Calculated properties

formula	symmetry	system	functional	remark	surface energy per unit area [J m⁻²]
PtIn2	Fm-3m	(311) surface, 9.6 Å film	PET-OMat-S (machine-learned potential)	-	0.90
Si3B22C4	P1	(01-1) slab	r²SCAN	may be polar	2.60
NaAgF2	C2/m	(100) surface, 8.2 Å film	HSE06	-	0.17
HfSnO4	Cmmm	(100) slab, O termination above HfSnO2	r²SCAN	-	1.21
Cs2SnHg2Te4	C2/m	(010) surface, 7.0 Å film	HSE06	-	0.14
BaN3Cl	P2_1/m	(010) slab, 8.9 Å film	HSE06	-	0.28
Y6CdTl5	Cmmm	(112) slab	r²SCAN	-	0.94
Nb2IrPd	P4/mmm	(110) slab, 4.0 Å film	LDA	doubtful: it includes the strain energy of another functional's geometry	2.92